Calculated properties

r2SCAN meta-GGA predicts that cubic Sc2Rh6C (Fm-3m, No. 225) has a ⟨σ_abs⟩/V over the 700–1350 nm band for a small sphere in H₂O of 6.0 μm² per μm³ and a ⟨σ_abs⟩/V over the 400–700 nm band for a small sphere in H₂O of 11.7 μm² per μm³.
r2SCAN meta-GGA gives Pd5Ga3 (Cmmm) a ⟨σ_abs⟩/V over the 700–1350 nm band for a small sphere in H₂O of 4.9 μm² per μm³ and a ⟨σ_abs⟩/V over the 400–700 nm band for a small sphere in H₂O of 17.5 μm² per μm³.
r²SCAN+rVV10 predicts that RbRh2As2 (I4/mmm) has a ⟨σ_abs⟩/V over the 700–1350 nm band for a small sphere in H₂O of 8.1 μm² per μm³ and a ⟨σ_abs⟩/V over the 400–700 nm band for a small sphere in H₂O of 13.6 μm² per μm³.
GGA-PBEsol gives YPdIn2 (Cmcm) (wavelength: 633, thickness: 10) a ⟨σ_abs⟩/V over the 700–1350 nm band for a small sphere in H₂O of 5.3 μm² per μm³ and an avg. imaginary dielectric constant from band-to-band transitions (800–2500 nm) of 33.3.